Formula, Space group, Theory, Bulk modulus [GPa]
LaY2Mg3, P4/mmm, r2SCAN meta-GGA, 38
As4MgRh6, "P-6m2, #187", r2SCAN meta-GGA, 191
perovskite O3VY, "Pnma, #62", r2SCAN meta-GGA, 199
K2PdS2, "Immm, #71", r²SCAN+rVV10, 41